Y2ScInS6 in R3 by r2SCAN meta-GGA (remark: signs depend on the cell's orientation) -> electrons' part of the Pockels coefficient (r33) 0.73 pm/V, electrons' part of the Pockels coefficient (r22) -0.90 pm/V, electrons' part of the Pockels coefficient (r11) -0.03 pm/V, electrons' part of the Pockels coefficient (r13) -0.35 pm/V, electrons' part of the Pockels coefficient (r41) 0.00 pm/V, electrons' part of the Pockels coefficient (r51) -0.35 pm/V
ZnPt$_5$IrMg$_5$ in #44, (132) facet by r2SCAN meta-GGA (remark: on the second side of (132), nearest to Ir and Mg) -> energy of H2O's fragments side by side in r2SCAN -2.02 eV
Ca2RhGa in P21/m by r2SCAN meta-GGA -> permittivity at 633 nm (ε1) -2.2, permittivity at 633 nm (ε2) 12
Bi$_2$Pd$_5$Sr, (001)-oriented slab, film thickness ~12 Å, plane indexed on the ordered lattice, As replacing the outermost Bi atoms by DFT (PBEsol) -> work function 4.79 eV